r2SCAN+rVV10 run on orthorhombic BaSbAs (space group Amm2) finished: energy above hull = 9 meV/atom, cohesive energy = 3.64 eV/atom, states at Fermi level = 0.28 per eV per atom, unenhanced Sommerfeld coefficient = 1.98 mJ/(mol K²), density = 5.76 g/cm³, formation energy with spin-orbit coupling = -0.952 eV/atom
r2SCAN run on cubic V6Ni16Si7 (space group Fm-3m) finished: energy above hull = 0.0 meV/atom, cohesive energy = 5.16 eV/atom, states at Fermi level = 0.64 per eV per atom, unenhanced Sommerfeld coefficient = 43.8 mJ/(mol K²), density = 7.20 g/cm³
r2SCAN run on orthorhombic Pd8Bi2Sb (space group Immm) finished: energy above hull = 37 meV/atom, cohesive energy = 3.91 eV/atom, states at Fermi level = 0.42 per eV per atom, unenhanced Sommerfeld coefficient = 10.8 mJ/(mol K²), density = 11.77 g/cm³, formation energy with spin-orbit coupling = -0.245 eV/atom
r2SCAN, quasi-harmonic to first order, at constant pressure, with the electrons' part, if any run on monoclinic Y2Cu5Be2Al3 (space group C2/m) finished: heat capacity at constant pressure at 300 K by r2SCAN = 277 J/(mol K)
r2SCAN run on rhombohedral Sc4Ag3In (space group R-3m) finished: energy above hull = 14 meV/atom, cohesive energy = 3.73 eV/atom, states at Fermi level = 0.76 per eV per atom, unenhanced Sommerfeld coefficient = 14.24 mJ/(mol K²), density = 6.24 g/cm³
r2SCAN+U run on trigonal Cs3NaPu2Cl9 (space group P-3m1) finished: energy above hull = 0.0 meV/atom, states at Fermi level = 0.38 per eV per atom, unenhanced Sommerfeld coefficient = 13.3 mJ/(mol K²), density = 4.04 g/cm³, states at Fermi level with spin-orbit coupling = 0.41 per eV per atom
PBEsol+DMFT run on tetragonal RuCuAl (space group I4mm) finished: electronic heat capacity coefficient γ = 9.576 mJ/(mol K²)
r2SCAN run on non-crystalline Fe40Ni39Hf11B10 (remark: a learned potential made the glass) finished: vibrational entropy at 300 K = 3.55 k_B per atom, zero-point energy = 40.1 meV/atom